Calculated properties

1. Zr2HfCN2 (space group P3m1, #156): PET-OMat-S (machine-learned potential) unit-cell volume (Z = 1) 73.80 Å³
2. AlCu2 (space group P4/nmm, #129): HSE unit-cell volume (Z = 2) 82.15 Å³